Calculations on TiRu2IrAl2 (Cmmm) with DFT-r2SCAN yield a unit cell volume of 164.5 Å³ and a number of formula units Z of 2.
With DFT (LDA), we obtain for FeBNP (#187) (remark: not the ground state) a unit cell volume (Z = 1) of 43.04 Å³ and a volume per atom of 10.76 Å³.